DFT results

Crystal & Space group & Case & Method & Remark & Result \\
\hline
Ta2W2O11 & R-3m & holes & HSE06 + SOC & - & S (300 K, doping 1e+18 cm⁻³) 792 uV/K; S (300 K, doping 1e+19 cm⁻³) 594 uV/K; S (300 K, doping 1e+20 cm⁻³) 395 uV/K; S (300 K, doping 1e+21 cm⁻³) 197 uV/K \\
TaRhSn & F-43m & - & r2SCAN & - & electron effective mass m* 0.30 mₑ \\
BrClCs$_4$H$_2$ & P2/m & - & r2SCAN+rVV10 & - & formation energy -1.21 eV/atom \\
WC-type NTa & - & point defect Zn$_{Ta}$, 1 in 18 & SG4 & - & electronic density of states near the Fermi level (within about 0.4 eV) 0.215 states/eV per atom \\
GaPt$_2$TiZn$_2$ & Pmc2$_1$ & - & r2SCAN & - & mean imaginary dielectric constant ε₂ due to interband transitions at wavelengths of 800 to 2500 nm 40 \\
CoCs$_2$Cu$_3$F$_{10}$ & P-1 & - & r2SCAN+U & - & energy above hull (E$_{hull}$) 1 meV per atom; calculated density 4.74 g/cm^3 \\
Ba$_2$NbO$_6$Y & I4/m & - & r2SCAN & - & electron effective mass m* 0.81 mₑ \\
MgTiNi14 & P4/mmm & - & r2SCAN & - & V$_{zz}$ at the Mg nucleus 0.12 ×10²¹ V/m²; η$_Q$(Mg) 0.00; absolute value of the nuclear quadrupole coupling constant of magnesium 0.579 MHz; position of the highest-frequency peak in the magnesium NQR spectrum 0.174 MHz; V$_{zz}$ at the Ti nucleus -1.03 ×10²¹ V/m²; η$_Q$(Ti) 0.00 \\
S$_2$SeZn$_3$ & Cmc2$_1$ & bands: hse06, direction: fastest, kelvin: 300, field: 100, length: 50 & ensemble Monte Carlo (on r2SCAN's valleys corrected by HSE06) & - & electron ⟨v⟩ over the first 50 nm travelled at F = 100 kV/cm 2.63 10⁷ cm/s; Monte Carlo electron mobility along the field 600 cm²/(V s) \\
MnPO4 & Pnma & Mn 2p core level, reference: ferromagnetic MnP, in space group 62 & r2SCAN & - & initial-state contribution to the core-level shift -0.32 eV \\
C$_{27}$H$_{41}$NO$_8$S & P1 & - & r2SCAN+rVV10 & - & hole effective mass at 2 degrees from the crystallographic a direction 39 mₑ \\
AuNiTe & F-43m & - & r2SCAN & - & calculated band-gap energy 0.00 eV \\
MnMoRh$_2$ & I4/mmm & - & r2SCAN & - & G-modulus 104 GPa; modulus of elasticity in tension 270 GPa; Poisson's ratio σ 0.29; calculated density 10.5 g/cm^3; bulk modulus (K) 217 GPa; universal elastic anisotropy index 0.94 \\
Sr2NiPtN & P4/mmm & - & r2SCAN & - & Fermi-level DOS projected onto Sr 4d orbitals (per eV per Sr atom) 0.20; Fermi-level DOS projected onto Ni 3d orbitals (per eV per Ni atom) 0.68; Fermi-level DOS projected onto Pt 5d orbitals (per eV per Pt atom) 0.046; Fermi-level DOS projected onto N 2p orbitals (per eV per N atom) 0.41 \\
P$_3$SSc$_4$ & Cmmm & - & r2SCAN & - & C$_{44}$ 61.6 GPa; C$_{55}$ 97.3 GPa; C$_{66}$ 61.5 GPa \\
Cs$_2$Te$_3$(100) surface & Immm & 6.6 Å film & LAK & doubtful: it includes the strain energy of another functional's geometry & surface energy 0.40 J/m2 \\
CrPt$_7$ & I4/mmm & +3% uniaxial strain along [001], other dimensions held & r2SCAN & doubtful & magnetic moment 0.42 Bohr magnetons per atom \\
C$_4$H$_{20}$MnN$_2$O$_{10}$S$_2$ & P-1 & - & r2SCAN+U+rVV10 & - & B/G 2.42; longitudinal acoustic velocity 4.87 km s⁻¹; transverse sound velocity 2.51 km s⁻¹; Debye sound velocity v$_D$ 2.81 km s⁻¹; T$_{Debye}$ 413 K; minimal lattice thermal conductivity (k$_{min}$) 1.3 W/m-K \\
GdGeNaO$_4$ & Pnma & - & HSE06 & - & calculated minimum direct energy gap 5.54 eV; calculated E$_g$ (with SOC) 5.42 eV \\
InS$_3$Sc(10-1) surface & C2/m & - & r2SCAN & - & surface energy 0.48 J/m2 \\
Br$_5$Li$_4$Tl & P3m1 & - & r2SCAN+rVV10 & - & number of 6s electrons per thallium atom in filled states 1.9; band center ε_6s − E$_{VBM}$ of occupied Tl states -3.82 eV; number of 6p electrons per thallium atom in filled states 0.9; number of 4p electrons per bromine atom in filled states 5.7; band center ε_4p − E$_{VBM}$ of occupied Br states -1.51 eV \\
Cu$_3$Ge$_5$K$_2$O$_{14}$ & P-1 & - & r2SCAN+U & - & magnetic moment 0.00 Bohr magnetons per atom \\
C$_{12}$H$_{20}$Cl$_2$N$_2$OPt & P-1 & - & r2SCAN+rVV10 & - & energy above hull (E$_{hull}$) 163 meV per atom; atomisation energy per atom 4.45 eV/atom; calculated density 2.25 g/cm^3; DFT+SOC formation energy -0.227 eV/atom \\
interface between iron platinum and a-ZrO$_2$ & - & - & r2SCAN & a learned potential made the glass & electrode work function (WF) after interface cleavage 4.966 eV; unrelaxed work of separation 2.021 J/m2 \\